Y4In5Ga2 [#10] by r2SCAN -> G 26.8 GPa, tensile modulus 70.1 GPa, ν 0.31, density ρ 6.51 g cm⁻³, inverse volume compressibility 56.9 GPa, universal anisotropy index A^U 6.0